Calculated properties

rev-vdW-DF2 gives Ho2SBr2 (R-3m) (remark: 4f moments left out) a total magnetic moment per atom of 0.0 μB/atom. DFT-r2SCAN predicts that Al2 Co2 Cu1 Li1 Ta2 (R3m) has a total magnetic moment per atom of 0.0 μB/atom. DFT-PBEsol predicts that La8Ge5Te (I-4) has a total magnetic moment per atom of 0.0 μB/atom. DFT-HSE06 predicts that Fe2PtAl3 (P4/mmm) (+1% uniaxial strain along [100]) has a total magnetic moment per atom of 0.0 μB/atom. DFT-r2SCAN predicts that Cs3SrBiZrTe3 (P-1) has a total magnetic moment per atom of 0.0 μB/atom. DFT-r2SCAN predicts that CaLaFe2O6 (Pmn21) has a total magnetic moment per atom of 0.0 μB/atom. r²SCAN+U gives Ca1 F5 Ni1 (C2/c) a total magnetic moment per atom of 0.0 μB/atom. r²SCAN+rVV10 gives Cd6 K2 Te7 (P4₂nm) a total magnetic moment per atom of 0.0 μB/atom.